Computed values

MnGaAlSe₄ (#82) by r²SCAN+rVV10 => distance to the convex hull 0.0 meV atom⁻¹, cohesive energy per atom 3.89 eV atom⁻¹, calculated density 4.50 g/cm³
polar orthorhombic hafnium dioxide (#29), Mg atom occupying a Hf lattice site next to a Ta atom occupying a Hf lattice site by DFT (r2SCAN) (remark: the host may rearrange around Mg_Hf–Ta_Hf(+2); the host may rearrange around Mg_Hf–Ta_Hf(+1); a lower state of Mg_Hf–Ta_Hf(+2) may be missing) => (2+/+) thermodynamic transition level above the valence band edge -0.06 eV
SnBrCl (Pnma), electrons by r²SCAN + spin-orbit coupling => S at carrier concentration 1e+18 cm⁻³ and T = 300 K -556 uV/K, S at carrier concentration 1e+19 cm⁻³ and T = 300 K -359 uV/K, S at carrier concentration 1e+20 cm⁻³ and T = 300 K -169 uV/K, S at carrier concentration 1e+21 cm⁻³ and T = 300 K -31 uV/K
SrSiN₂ (#33) by r²SCAN shifted to the HSE06 gap => direct-transition absorption onset at α = 1 × 10⁴ cm⁻¹ 4.63 eV, computed excess of the optical onset over the energy gap 0.30 eV, direct-transition absorption onset at α = 10 × 10⁴ cm⁻¹ 4.88 eV, absorption coefficient at 589 nm from direct transitions 0.00 per μm, limiting efficiency of a 0.5-micrometre-thick solar cell based on the direct absorption spectrum 0.0 %
CaAgAuSn (#216) by DFT (r2SCAN) => partial DOS of Ca 3d states at E_F per eV and Ca atom 0.30, partial DOS of Ag 4d states at E_F per eV and Ag atom 0.031, partial DOS of Au 5d states at E_F per eV and Au atom 0.065, partial DOS of Sn 5s states at E_F per eV and Sn atom 0.036, partial DOS of Sn 5p states at E_F per eV and Sn atom 0.38
CsCuCdCl6 (P312) by r²SCAN+rVV10 => electron effective mass m* 24.00 m₀
RbSc₂Br₆ (#12) by hybrid DFT (HSE06) => computed minimum direct band gap 1.54 eV
In3GaAs3Sb (Pm), +1.5% uniaxial strain along [001] by PET-OMat-S (machine-learned potential) => lowest optical-branch frequency at the BZ center (negative for an imaginary mode) 33.04 1/cm
Ta₂VCo₂Mo (#12) by DFT (r2SCAN) => density of states within about 0.2 eV of the Fermi energy 1.181 states/eV per atom
Ir₃Ni (#47), (110) slab, d_slab = 4.4 Å by HSEsol => density of states within about 0.2 eV of the Fermi energy 0.992 states/eV per atom
Hf₂Ta₃Si₄ (#14) by PET-MAD-S 1.6 (machine-learned potential) => lowest optical-branch frequency at the BZ center (negative for an imaginary mode) 99.00 1/cm
orthorhombic GeSe (100) with a tetragonal TaP (001) overlayer by r²SCAN+rVV10 => minimum distance across the interface d_min 2.59 angstrom
Ba₂Zn₂(PO₄)₂(TeO₃) (#14) by DFT (r2SCAN) => elastic tensor component C46 -4.2 GPa
BiSc₂NbO₈ (#65) by DFT (r2SCAN) => elastic shear modulus 87.1 GPa, tensile modulus 226 GPa, negative ratio of transverse to axial strain 0.30, calculated density 5.82 g/cm³, bulk modulus under hydrostatic loading 179 GPa, A_U 1.7
YSc₂ZnO (#123) by DFT (r2SCAN) => interband ε_2 at 0.5 eV 5.9, interband ε_2 at 0.75 eV 13, interband ε_2 at 1 eV 17, interband ε_2 at 1.25 eV 24, interband ε_2 at 1.5 eV 21, interband ε_2 at 2 eV 22
In₂TeSe₄ (#87) by r²SCAN+rVV10 with the gap of HSE06, with independent particles => max. principal RI (λ = 1550 nm) 3.31
Sc2Cu4Ni2Ge (C2/m) by OFR2 (remark: doubtful: it includes the strain energy of another functional's geometry) => formation energy per atom -0.33 eV atom⁻¹
Cd₄SSe₂Te (#160), -2% isotropic strain within the (101̄0) plane by MACE-MPA-0 (machine-learned potential) => lowest optical-branch frequency at the BZ center (negative for an imaginary mode) 23.75 1/cm
Y₄Rh₂In₅ (#10) by DFT (r2SCAN) => mean Bader atomic volume of yttrium 16.5 Å³, mean Bader atomic volume of rhodium 24.4 Å³, mean Bader atomic volume of indium 30.0 Å³
face-centered cubic cobalt metal by DFT (r2SCAN) => orientation-averaged linear CTE (100 K) 4.6 ppm/°C, orientation-averaged linear CTE (200 K) 7.7 ppm/°C, orientation-averaged linear CTE (300 K) 8.5 ppm/°C, orientation-averaged linear CTE (400 K) 8.9 ppm/°C, orientation-averaged linear CTE (500 K) 9.0 ppm/°C, orientation-averaged linear CTE (700 K) 9.1 ppm/°C; vs experiment: linear thermal expansion coefficient 12.3 10⁻⁶/K (β (fcc), polycrystal, 293 K, β-phase retained at room temperature)
NaCdP (#216) by hybrid DFT (HSE06) => volume per atom 21.7 Å^3/atom
SrCa3N2Br2 (Pm) by DFT (r2SCAN) => electron effective mass m* 0.65 m₀
YMgPtAu (#216) by DFT (r2SCAN) => volume per atom 19.6 Å^3/atom
Ca₂CdIBr₅ (#8) by r²SCAN+D3(BJ) => lowest optical-branch frequency at the BZ center (negative for an imaginary mode) 32.06 1/cm
BeCdSn₂SbAs₃ (#8), -1.2% isotropic strain within the (001) plane by DFT (PBEsol) (remark: without LO-TO splitting) => ω_max(Γ) 499 1/cm
Sn₂SeS₃ (#8), conduction-band electrons by HSE06 + spin-orbit coupling => peak τ-scaled power factor σS²/τ at 300 K 15 ×10¹⁰ W/(m K² s), peak τ-scaled power factor σS²/τ at 600 K 41 ×10¹⁰ W/(m K² s), peak τ-scaled power factor σS²/τ at 900 K 70 ×10¹⁰ W/(m K² s)
CaMgO2 (P2/m) by DFT (r2SCAN) => volume per atom 12.6 Å^3/atom
Be₄CdTe₅ (#119) by DFT (r2SCAN) => lowest optical-branch frequency at the BZ center (negative for an imaginary mode) 40.90 1/cm
MgMn₄P₂ (#65) by DFT (r2SCAN) => unscreened Drude plasma frequency ħω_p 2.10 eV, minimum principal-axis bare plasma energy ħω_p,min 0.69 eV, lowest bulk plasmon energy 18.12 eV, fraction of incident sunlight absorbed by an opaque specimen 50 %, visible light transmittance of a 10 nm film 30 %, hyperbolic bandwidth 0.00 eV
ReFeNi₂ (#12) by DFT (r2SCAN) (remark: the magnetic order is undecided) => maximum local magnetic moment 3.30 Bohr magnetons, saturation magnetization 1.00 T, modulus of the electron spin polarization P(E_F) 35 %, energy advantage of parallel spin alignment over the best alternative arrangement 0.0 meV per magnetic atom
Cu₂CaGeSe₄ (#121) by DFT (PBEsol) => Debye temperature Θ_D from the average sound velocity 164.9 K
Ta₅Ga₃B (#193) by r²SCAN, for the best-conducting or the mean polarisation (remark: above a zero of ε1 at 1.06 eV that is too damped to count) => energy of the lowest-lying plasmon mode for the most conducting or the mean polarization 19.96 eV